Formula & Symmetry & Method & Remark & Result \\
\hline
cubic AlP(110)/cubic Sc2O3(110) heterojunction & - & r²SCAN+rVV10 with HSE06 band edges & - & valence band offset ΔEv (positive if lower in Sc2O3) 2.15 eV; conduction band offset ΔEc (positive if lower in Sc2O3) -1.27 eV \\
Pd6AuZn2 & P42/mnm & r²SCAN & - & L* (CIELAB colour) 81; a* coordinate in CIELAB color space 1; b* value 3; CIE 1976 a,b chroma 3 \\
amorphous Al52Hf48 oxide & - & r²SCAN+rVV10 & a learned potential made the glass; this method failed its lab check; its conductivities tend to be low & Allen–Feldman κ at 100 K 0.371 W m⁻¹ K⁻¹; Allen–Feldman κ at 150 K 0.552 W m⁻¹ K⁻¹; Allen–Feldman κ at 200 K 0.699 W m⁻¹ K⁻¹; Allen–Feldman κ at 250 K 0.810 W m⁻¹ K⁻¹; Allen–Feldman κ at 400 K 1.00 W m⁻¹ K⁻¹; Allen–Feldman κ at 500 K 1.06 W m⁻¹ K⁻¹ \\
rhombohedral Br8GePb3 & R-3m & r²SCAN+rVV10 & - & electron DOS effective mass 0.71 m_0; effective density of states at the conduction band edge at 300 K 1.5e+19 per cm³; energy offset of the second conduction band from the first 0.64 eV; hole eff. mass 1.8 m_0; hole density-of-states effective mass 2.5 m_0; effective density of states at the valence band edge at 300 K 1e+20 per cm³ \\
orthorhombic Ba2GaPd2 & Fdd2 & r²SCAN & - & unscreened Drude plasma energy 2.30 eV; smallest eigenvalue of the unscreened plasma frequency tensor 1.94 eV; energy of the lowest plasmon mode 9.00 eV; LSPR quality factor −ε′/ε″ (λ = 633 nm) 0.41; solar absorptivity of the opaque material 46 %; visible transmittance T_vis at a film thickness of 10 nm 40 % \\
orthorhombic Ga3La2Si & Fmmm & r²SCAN & - & imaginary part of the interband dielectric function at 0.5 eV 4.3; imaginary part of the interband dielectric function at 0.75 eV 4.6; imaginary part of the interband dielectric function at 1 eV 9.8; imaginary part of the interband dielectric function at 1.25 eV 21; imaginary part of the interband dielectric function at 1.5 eV 33; imaginary part of the interband dielectric function at 2 eV 17 \\
cubic HfZn & Pm-3m & r²SCAN & - & ρ_calc 11.48 g/cm³; energy above the convex hull of competing phases 11 meV atom⁻¹; cohesive energy Ec 4.15 eV atom⁻¹; density of states at the Fermi level 0.23 per eV per atom \\
orthorhombic CaLu2O4 & Pnma & Boltzmann equation in r²SCAN & - & fractional contribution of intermode tunnelling to κph at T = 300 K from the phonon Boltzmann equation in r2SCAN 15.12 %; κL,max/κL,min at 300 K (r2SCAN, BTE) 2.54; lattice thermal conductivity along the least conductive direction at 300 K (BTE, r2SCAN) 2.00 W m⁻¹ K⁻¹; r2SCAN BTE mode-averaged phonon linewidth normalized by frequency at 300 K 3.88 %; Tr(κL)/3 (r2SCAN, T = 300 K) 3 W m⁻¹ K⁻¹ \\